Task: estimate the DFT (r2SCAN) result for Y₂Au₅F₂₁ (space group #13) (remark: has imaginary modes).
Answer: total (electronic + ionic) dielectric constant 5.7

Q: What does DFT (r2SCAN) give for AgGa5Se4S4 (space group P-42m)?
A: The total (electronic + ionic) dielectric constant is 9.6.

Task: estimate the r2SCAN and r2SCAN+rVV10 result for Mg₂Ga₂Se₃S₂ (space group #164).
Answer: total (electronic + ionic) dielectric constant 10.2

Q: What does DFT-PBEsol give for vacancy-ordered double perovskite Cs2ZrBr6 (space group Fm-3m)?
A: The total (electronic + ionic) dielectric constant is 7.6.

Task: estimate the DFT-PBEsol result for Y₃Se₂SF₃ (space group #155).
Answer: total (electronic + ionic) dielectric constant 17.8

Q: What does DFT-PBEsol give for Rb₂Sc₂F₄Br₃Cl (space group #107) (ε_biax = -3% in the (001) plane)?
A: The total (electronic + ionic) dielectric constant is 8.0.

Task: estimate the DFT (r2SCAN) result for KH₃F₄ (space group #167).
Answer: total (electronic + ionic) dielectric constant 5.3

Task: estimate the r2SCAN+U+rVV10 and HSE06 result for FeSb₂F₁₂ (space group #2).
Answer: total (electronic + ionic) dielectric constant 4.6

Q: What does DFT (r2SCAN) give for In₂O₃ (space group #114)?
A: The total (electronic + ionic) dielectric constant is 10.1.

Task: estimate the DFT (r2SCAN) result for NiGeS (space group #29).
Answer: total (electronic + ionic) dielectric constant 33.5

Q: What does DFT (r2SCAN) give for BiCuMo2O8 (space group P1)?
A: The total (electronic + ionic) dielectric constant is 56.6.

Q: What does DFT (r2SCAN) give for AgCuIn₂Sn₂S₈ (space group #44)?
A: The total (electronic + ionic) dielectric constant is 13.7.

Q: What does SOGGA11 give for Nb₂O₅ (space group #12) (under uniaxial strain of +0.8% in the [100] direction) (remark: doubtful: it relaxed to a cell whose proportions differ from the given one's by over 8%)?
A: The total (electronic + ionic) dielectric constant is 52.8.
In experiments on unstrained Nb2O5 (amorphous), the static permittivity is 40.

Task: estimate the DFT (r2SCAN) result for CaAg₆F₈ (space group #148).
Answer: total (electronic + ionic) dielectric constant 15.3

Task: estimate the DFT (r2SCAN) result for CaMgPO4F (space group C2/c).
Answer: total (electronic + ionic) dielectric constant 13.3

Task: estimate the DFT (r2SCAN) result for K₃PdH₅ (space group #127).
Answer: total (electronic + ionic) dielectric constant 8.1

Task: estimate the DFT (r2SCAN) result for KCN (space group Pmmn).
Answer: total (electronic + ionic) dielectric constant 4.4
Experimentally, KCN (cubic, Fm-3m) has a static permittivity of 6.2 (at 2 MHz).

Q: What does DFT-PBEsol give for CsRbAl₂S₄ (space group #5) (-3% [010] uniaxial strain, lateral dimensions fixed)?
A: The total (electronic + ionic) dielectric constant is 8.0.

Q: What does r2SCANh give for BaSn3O4 (space group P-62c)?
A: The total (electronic + ionic) dielectric constant is 12.2.

Q: What does DFT (r2SCAN) give for Li₂TiN₂ (space group #164) (remark: doubtful)?
A: The total (electronic + ionic) dielectric constant is 155.2.

Task: estimate the DFT (r2SCAN) result for CuAlGeSe4 (space group I-4).
Answer: total (electronic + ionic) dielectric constant 10.4

Q: What does r2SCAN+D3(BJ) give for SrSnO₃ (space group #74)?
A: The total (electronic + ionic) dielectric constant is 16.4.
Experiment gives SrSnO3 (Pnma) a static permittivity of 12 (ceramic).

Task: estimate the r2SCAN and HSE06 result for Cr₂VSe₄ (space group #12).
Answer: total (electronic + ionic) dielectric constant 12.5

Q: What does r2SCAN+rVV10 and HSE06 give for salesite (Cu(IO₃)(OH))?
A: The total (electronic + ionic) dielectric constant is 8.7.

Task: estimate the DFT-PBEsol result for KIn₂F₇ (space group #65).
Answer: total (electronic + ionic) dielectric constant 10.7

Q: What does DFT (r2SCAN) give for TiRhAs (space group #216)?
A: The total (electronic + ionic) dielectric constant is 24.7.

Task: estimate the DFT (LDA) result for PbSiO₃ (space group #221).
Answer: total (electronic + ionic) dielectric constant 54.5

Q: What does r2SCAN and r2SCAN+rVV10 give for BiCu2GaSe4 (space group I-42m)?
A: The total (electronic + ionic) dielectric constant is 15.6.

Q: What does DFT (r2SCAN) give for Mg₂Cd₃S₅ (space group #44)?
A: The total (electronic + ionic) dielectric constant is 7.8.

Q: What does r2SCAN+U and HSE06 give for Rb₂LiVCl₆ (space group #12)?
A: The total (electronic + ionic) dielectric constant is 8.5.

Task: estimate the DFT (r2SCAN) result for HfGeO₄ (space group #141).
Answer: total (electronic + ionic) dielectric constant 13.6

Q: What does r2SCAN+U, with HSE06's ε∞ give for LuWO₄ (space group #13)?
A: The total (electronic + ionic) dielectric constant is 17.9.